Computed values

ScTiZr6Cu4 [I4mm], -2.4% biaxial strain in the (001) plane | DFT-PBEsol | density of states within about 0.4 eV of the Fermi level: 0.746 states/eV per atom | energy relative to the unstrained cell: 7.949 meV/atom | mean in-plane stress, positive in tension: -2.801 GPa
Ge2SbTe4 [P-1], Se substituting for Te (5-fold site), 1 in 20 | DFT-r2SCAN (remark: doubtful: it includes the strain energy of another functional's geometry) | substitution energy: -0.1 eV
trigonal LiScBeP2 [P3m1, trigonal] | DFT-r2SCAN | density: 2.66 g/cm³ | energy above competing phases: 94 meV/atom | cohesive energy: 4.22 eV/atom
rhombohedral RbBrF2 [R-3m, rhombohedral] | SevenNet-l3i5 (machine-learned potential) (remark: doubtful: it relaxed to a cell whose proportions differ from the given one's by over 8%) | formation energy: -1.8 eV/atom
rhombohedral RbNpTeSe [R3m, rhombohedral] | r2SCAN+rVV10 | band centre from the valence band top (filled shells, Te 5s): -10.59 eV | electrons per atom (filled shells, Te 5p): 4.7 | band centre from the valence band top (filled shells, Te 5p): -2.21 eV | electrons per atom (filled shells, Se 4p): 4.8 | band centre from the valence band top (filled shells, Se 4p): -2.95 eV
MgSnAsP [Cc] | r2SCAN and r2SCAN+rVV10 (remark: signs depend on the cell's orientation) | ions' part of the Pockels coefficient (r23): 0.69 pm/V | ions' part of the Pockels coefficient (r13): -0.73 pm/V | ions' part of the Pockels coefficient (r42): 0.61 pm/V | ions' part of the Pockels coefficient (r51): -0.64 pm/V | ions' part of the Pockels coefficient (r53): 0.22 pm/V | ions' part of the Pockels coefficient (r21): 0.14 pm/V
orthorhombic C6H6ClN [Pnma, orthorhombic] | r2SCAN+rVV10 | electrons per atom (filled shells, Cl 3p): 5.1 | band centre from the valence band top (filled shells, Cl 3p): -4.00 eV
Ca4Pt3Cu [Pmm2] | DFT-r2SCAN | plasma frequency: 3.53 eV | rms Fermi velocity: 6.36 ×10⁵ m/s | resistivity times mean free path: 26.5 ×10⁻¹⁶ Ω m² | lowest plasma frequency: 2.63 eV | highest plasma frequency: 4.17 eV | resistivity times mean free path along best axis: 20.3 ×10⁻¹⁶ Ω m²
Ba2Y2Bi2S [I4/mmm] | r2SCAN+rVV10 | states at the Fermi level: 0.82 per eV per atom
orthorhombic NaP [P212121, orthorhombic] | DFT-r2SCAN (remark: signs depend on the cell's orientation) | second-harmonic coefficient (d14): -16.9 pm/V
(001) monoclinic HfTi2N surface [C2/m, monoclinic] | DFT-r2SCAN | work function: 4.7 eV
triclinic Lu4Hf3O12 [P-1, triclinic] | r2SCAN shifted to the HSE06 gap | onset of direct absorption at 1 per μm: 6.19 eV | calculated onset above band gap: 0.06 eV | onset of direct absorption at 10 per μm: 6.73 eV | direct absorption at 589 nm: 0.00 per μm | efficiency of an ideal solar cell 0.5 μm thick by direct absorption: 0.0 %